DFT results

With Boltzmann equation in the hybrid HSE06+D3, with Br's mass set to 35.5, we obtain for BiBr<sub>2</sub>NdO<sub>2</sub> [P4mm] (temperature: 300, mass of: Br, mass: 35.5) (remark: relaxed again to a c axis 9% shorter than its try's) a relative coherence contribution to the lattice thermal conductivity at 300 K (BTE, HSE06, mass of one element modified) of 3.28 %, a 4ph share of the total scattering rate of heat-carrying phonons at 300 K (HSE06 phonon BTE, mass substitution on one element) of 7.4 %, a phonon mean free path at 50% cumulative lattice thermal conductivity at 300 K (BTE, HSE06, one element's mass changed) of 14.6 nm, a κ<sub>lat</sub>(300 K) along the a axis from the BTE with HSE06 force constants and mass substitution on one element of 5.32 W/m-K, a b-axis lattice thermal conductivity κ<sub>lat</sub> at 300 K with mass substitution on one element (HSE06, phonon BTE) of 5.32 W/m-K and a c-axis lattice thermal conductivity κ<sub>l</sub> at T = 300 K from Boltzmann transport with the HSE06 hybrid functional and a modified mass for one element of 1.05 W/m-K.